Simulation summary

With DFT (r2SCAN), we obtain for Ti<sub>4</sub>SnC<sub>3</sub> in No. 166 a unit-cell volume (hexagonal axes) of 301.2 Å³ and a number of atoms in the cell of 24.

With DFT (r2SCAN), we obtain for KCuFeSe<sub>2</sub> in No. 66 a volume of the unit cell (20 atoms) of 441.2 Å³.

Calculations on NaGdCr<sub>2</sub>O<sub>8</sub> in No. 119 with DFT (r2SCAN) yield a unit cell volume of 323.3 Å³ and a number of atoms in the cell of 24.

With SOGGA11, we obtain for Ga<sub>7</sub>PSb<sub>6</sub> in No. 119 a unit-cell volume of 772.3 Å³ and a number of atoms in the cell of 28.

With r2SCANh, we obtain for Pb<sub>4</sub>La<sub>4</sub>Ti<sub>7</sub>O<sub>24</sub> in No. 143 a cell volume (39 atoms) of 477.0 Å³.

With DFT (r2SCAN), we obtain for InGa<sub>3</sub>O<sub>6</sub> in No. 8 a conventional cell volume of 233.6 Å³, a number of formula units Z of 2 and a volume per atom of 11.68 Å³.

With DFT (PBEsol), we obtain for ordered In<sub>0.5</sub>Ga<sub>0.5</sub>As<sub>0.75</sub>Sb<sub>0.25</sub> in No. 8 a conventional cell volume (16 atoms) of 431.0 Å³ and a volume per atom of 26.94 Å³.

With r2SCAN+D4, we obtain for KCuS in No. 63 a volume of the unit cell (12 atoms) of 254.1 Å³.

With DFT (r2SCAN), we obtain for ZrZnCu in No. 187 a volume of the conventional unit cell (Z = 1) of 47.55 Å³ and a volume per atom of 15.85 Å³.

Calculations on ordered Rb<sub>1.5</sub>K<sub>1.5</sub>TeF in No. 69 with r2SCAN+D3(BJ)-ATM yield a unit cell volume (40 atoms) of 1233 Å³ and a volume per atom of 30.81 Å³.

Calculations on Sc<sub>5</sub>AgSe<sub>8</sub> in No. 82 with BEEF-vdW yield a unit cell volume (Z = 2) of 680.4 Å³ and a volume per atom of 24.30 Å³.

Calculations on CuPt-ordered InP<sub>0.5</sub>As<sub>0.5</sub> in No. 160 with PET-OMat-S (machine-learned potential) yield a unit cell volume (hexagonal axes, 12 atoms) of 336.3 Å³.

With DFT (PBE), we obtain for HgZnGaAs<sub>2</sub> in No. 10 a unit-cell volume of 111.2 Å³ and a number of formula units Z of 1.

With DFT (PBEsol), we obtain for Ta<sub>13</sub>W<sub>6</sub>Pb in No. 139 a unit cell volume (80 atoms) of 1403 Å³.

Calculations on GeBi<sub>2</sub>Sb<sub>2</sub>Se<sub>7</sub> in No. 164 with rev-vdW-DF2 yield a unit-cell volume of 324.8 Å³ and a number of formula units Z of 1.

Calculations on NbPtCu in No. 187 with SCAN+rVV10 yield a unit cell volume (3 atoms) of 43.20 Å³ and a volume per atom of 14.40 Å³.